DFT results

With r2SCAN, we obtain for zinc-blende magnesium selenide in F-43m a conventional cell volume (Z = 4) of 209.5 Å³.
With r2SCAN, we obtain for MgGeB2O6 in R-3 a conventional cell volume (hexagonal axes, Z = 3) of 261.0 Å³.